- TaMnIrAl (F-43m), -0.75% uniaxial strain along [111]: LDA E_strain 0.836 meV per atom, uniaxial stress σ (positive in tension) -2.648 GPa
- Tc9Ni (Amm2), spin-orbit: if heavy: r2SCAN with the coupling to phonons Sommerfeld constant from r2SCAN with any spin-orbit coupling correction included 49.65 mJ/(mol K²)